Task: estimate the r2SCAN+rVV10 result for sodium aluminum sulfate (NaAl(SO4)2) (No. 12).
Answer: bulk modulus B_0 58 GPa

Q: What does r2SCAN+rVV10 give for C6H16GeI2P2 (No. 2)?
A: The electric field gradient V_zz at Ge is -12.3 ×10²¹ V/m², the EFG asymmetry parameter η at the Ge site is 0.77, the magnitude of C_Q(Ge) is 58.2 MHz and the highest nuclear quadrupole resonance frequency of germanium is 9.22 MHz.

Q: What does rVV10 give for TiHfTaSe6 (No. 156) (remark: without LO-TO splitting)?
A: The highest phonon wavenumber at q = 0 (without LO–TO splitting) is 279 cm^-1.

Task: estimate the HSEsol result for Ga2SiTe (No. 122).
Answer: E_f -0.19 eV per atom

Q: What does r2SCAN+U give for MnSb2O6 (P-31m)?
A: The E_hull is 27 meV per atom, the theoretical density is 5.96 g/cm3 and the formation energy per atom including spin-orbit coupling is -1.755 eV per atom.

Q: What does r2SCAN meta-GGA give for BiSb3S3Te3 (No. 44) (pressurized to 2 GPa)?
A: The DOS within ~0.2 eV of E_F is 0.495 states/eV per atom.

Q: What does r2SCAN+U+rVV10 give for LiTlMnBr4 (No. 82)?
A: The largest local spin moment inside an integration sphere is 4.47 μB.

Task: estimate the r2SCAN+rVV10 result for the (310) surface of Be3TeS2 (Cmc21).
Answer: γ_surf 0.63 J/m²

Q: What does r2SCAN meta-GGA give for Bi6IrO12 (No. 148)?
A: The occupation n_2p per O atom is 5.0 and the barycentre of the filled part of the O 2p band referenced to the valence band edge E_v is -3.07 eV.

Q: What does r2SCAN+rVV10 give for LiBa2N (No. 137)?
A: The magnitude of C_Q(N) is 0.418 MHz and the highest nuclear quadrupole resonance frequency of nitrogen is 0.331 MHz.

Q: What does r2SCAN meta-GGA give for MoPd3Zn2 (No. 123)?
A: The E_f is -0.37 eV per atom.

Q: What does r2SCAN meta-GGA give for CePa2O7 (No. 166)?
A: The occupation n_5d per Ce atom is 1.3, the barycentre of the filled part of the Ce 5d band referenced to the valence band edge E_v is -3.22 eV, the occupation n_4f per Ce atom is 0.9, the barycentre of the filled part of the Ce 4f band referenced to the valence band edge E_v is -1.65 eV, the occupation n_6d per Pa atom is 1.5 and the barycentre of the filled part of the Pa 6d band referenced to the valence band edge E_v is -3.15 eV.